Calculated properties

compound  symmetry  system  functional  remark  result
tetragonal Hf2N3Sm(110) surface  I4/mmm  -  the study of adsorption in HSE06 (starting from r2SCAN's structures)  -  Ead of H using HSE06 -0.60 eV; Ead of N using HSE06 -0.23 eV; difference in adsorption energies (H minus N) at the HSE06 level -0.37 eV
Zr3N4  Pnma  (100) surface  the study of adsorption in HSE06 (starting from r2SCAN's structures)  at this coverage  Ead of H using HSE06 -0.80 eV
orthorhombic GaO6Y3(110) surface  Cmc2_1  -  the study of adsorption in HSE06 (starting from r2SCAN's structures)  at this coverage  Ead of H using HSE06 1.09 eV